Simulation summary

- Ba2SnGe [Amm2], (010) surface, 7.7 Å film: DFT (PBEsol) surface formation energy 0.79 J/m²
- LiAgSn2F10·2H2O (001) [#1]: DFT (r2SCAN) (remark: perhaps lowered by a distortion) surface formation energy 0.39 J/m²
- Gd1 Mg3 (111) [#225], terminated by a half-occupied layer of Mg over Mg and Gd: DFT (r2SCAN) surface formation energy 1.12 J/m²
- Ba2 O3 Zr1 (001) [#71]: r2SCAN+rVV10 surface formation energy 0.61 J/m²
- Bi2 Pd3 S2 (100) [#199]: DFT (r2SCAN) surface formation energy 0.64 J/m²
- Ba1 F6 Mg2 (100) [#123]: DFT (r2SCAN) surface formation energy 0.53 J/m²
- Cd4 Hg1 Se1 Te4 (010) [#44], film 11.4 angstroms in thickness: HSE12 (remark: doubtful: it includes the strain energy of another functional's geometry) surface formation energy 0.27 J/m²
- Ag1 Cu1 Se4 Sn1 Zn1 (100) [#82]: DFT (r2SCAN) surface formation energy 0.55 J/m²
- Bi1 Th1 (211) [#221]: r2SCAN+rVV10 surface formation energy 0.93 J/m²
- O1 Zr2 (0001) [#149]: DFT (r2SCAN) surface formation energy 1.67 J/m²
- Al3 Os1 (110) [#136]: r2SCAN+rVV10 surface formation energy 2.08 J/m²
- Sc3AlO6 [R-3], (11-23) surface: DFT (r2SCAN) surface formation energy 1.54 J/m²
- Al3 Co14 Pr2 (01-11) [#166]: DFT (r2SCAN) surface formation energy 1.76 J/m²
- Co3 Ni1 (001) [#51]: DFT (r2SCAN) surface formation energy 2.38 J/m²
- Al1 Zr4 (110) [#87], film 5.0 angstroms in thickness: vdW-DF3-opt1 (remark: doubtful: it includes the strain energy of another functional's geometry) surface formation energy 2.04 J/m²
- Fe13Pt3 [Amm2], (031) surface: DFT (r2SCAN) surface formation energy 2.39 J/m²
- Al2TeSe4 [I4/m], (121) surface: r2SCAN+rVV10 surface formation energy 0.45 J/m²
- Nb1 Rb3 Te4 (110) [#217]: r2SCAN+rVV10 (remark: perhaps lowered by a distortion) surface formation energy 0.52 J/m²
- Cl1 Nb1 O8 Pb2 Se2 (001) [#4], terminated by Cl over Pb and O: DFT (r2SCAN) surface formation energy 0.33 J/m²
- Al1 Sc2 Si2 (110) [#127]: r2SCAN+rVV10 surface formation energy 1.63 J/m²
- Ti2ZrMoC4 [R3m], (11-20) surface, 4.7 Å film: hybrid DFT (HSE06) (remark: doubtful: it includes the strain energy of another functional's geometry) surface formation energy 3.53 J/m²
- Hg6 O7 Si2 (11-1) [#12]: DFT (r2SCAN) surface formation energy 0.44 J/m²
- B2 Dy1 Ru1 (210) [#62]: DFT (r2SCAN) surface formation energy 2.13 J/m²
- zinc(II) selenide (ZnSe) [#160], (11-20) face, film 4.0 angstroms in thickness: DFT (PBEsol) surface formation energy 0.33 J/m²; vs measured: ZnSe (F-43m): surface energy = 0.6 J/m² ((110) face, fracture energy, fracture experiments)